DFT results

formula; space group; system; functional; remark; result
Ba3ZnNb2O9; P-3m1; electrons; HSE06 + spin-orbit coupling; -; "thermopower S with 1e+18 carriers/cm³ at 600 K -684 μV/K; thermopower S with 1e+19 carriers/cm³ at 600 K -488 μV/K; thermopower S with 1e+20 carriers/cm³ at 600 K -304 μV/K; thermopower S with 1e+21 carriers/cm³ at 600 K -158 μV/K"
SnBaGeO5; C2/c; conduction electrons; r²SCAN + spin-orbit coupling; -; "thermopower S with 1e+18 carriers/cm³ at 600 K -450 μV/K; thermopower S with 1e+19 carriers/cm³ at 600 K -256 μV/K; thermopower S with 1e+20 carriers/cm³ at 600 K -95 μV/K"
AlTh2H4; I4/mcm; conduction electrons; r²SCAN + spin-orbit coupling; The undoped crystal's own electrons and holes change the coefficient by 10 μV/K or more up to 10²¹ per cm³ at 300 K, up to 10²¹ at 600 K and up to 10²¹ at 900 K, and the second set's often at heavier doping and lower temperature too. Those values, of which some even have their sign reversed, hang on the overlap, and on giving electrons and holes the same relaxation time. r2SCAN can close a real gap. HSE06 gives these bands no gap; "thermopower S with 1e+18 carriers/cm³ at 600 K 6 μV/K; thermopower S with 1e+19 carriers/cm³ at 600 K 6 μV/K; thermopower S with 1e+20 carriers/cm³ at 600 K 6 μV/K; thermopower S with 1e+21 carriers/cm³ at 600 K 4 μV/K"
GaSm3C; Pm-3m; holes; r²SCAN + spin-orbit coupling; The undoped crystal's own electrons and holes change the coefficient by 10 μV/K or more up to 10²⁰ per cm³ at 300 K, up to 10²¹ at 600 K and up to 10²¹ at 900 K, and the second set's often at heavier doping and lower temperature too. Those values hang on the overlap, and on giving electrons and holes the same relaxation time. r2SCAN can close a real gap; "thermopower S with 1e+18 carriers/cm³ at 600 K 29 μV/K; thermopower S with 1e+19 carriers/cm³ at 600 K 30 μV/K; thermopower S with 1e+20 carriers/cm³ at 600 K 38 μV/K; thermopower S with 1e+21 carriers/cm³ at 600 K 80 μV/K"